| Formula | Space group | Functional | Cell volume (3 atoms) [Å³] |
|---|---|---|---|
| ThAl2 | P6/mmm | r²SCAN | 70.35 |